Calculated properties

Ag1 Ru1 Y4 in F-43m, cubic, Mössbauer signal from 99Ru nuclei; r2SCAN meta-GGA; ruthenium isomer shift referenced to metallic ruthenium: 0.27 mm/s; Ru Mössbauer quadrupole coupling constant e²qQ: 0.42 mm/s; electric field gradient (EFG) Vzz at ruthenium nuclei: 5.38 ×10²¹ V/m²; η of the EFG at Ru: 0.00
Al1 Li4 O6 Ru1 in C2, monoclinic, Mössbauer signal from 99Ru nuclei; r2SCAN meta-GGA; ruthenium isomer shift referenced to metallic ruthenium: 0.08 mm/s; Ru Mössbauer quadrupole coupling constant e²qQ: 0.15 mm/s; electric field gradient (EFG) Vzz at ruthenium nuclei: 1.92 ×10²¹ V/m²; η of the EFG at Ru: 0.36
Fe1 Ru1 V2 in P4/mmm, tetragonal, Mössbauer signal from 99Ru nuclei; r2SCAN meta-GGA; ruthenium isomer shift referenced to metallic ruthenium: 0.14 mm/s; Ru Mössbauer quadrupole coupling constant e²qQ: 0.04 mm/s; electric field gradient (EFG) Vzz at ruthenium nuclei: 0.54 ×10²¹ V/m²; η of the EFG at Ru: 0.00
Ru2 Sc7 Se2 in Imm2, orthorhombic, Mössbauer signal from 99Ru nuclei; r2SCAN meta-GGA; ruthenium isomer shift referenced to metallic ruthenium: 0.27 mm/s; Ru Mössbauer quadrupole coupling constant e²qQ: -0.97 mm/s; electric field gradient (EFG) Vzz at ruthenium nuclei: -12.5 ×10²¹ V/m²; η of the EFG at Ru: 0.50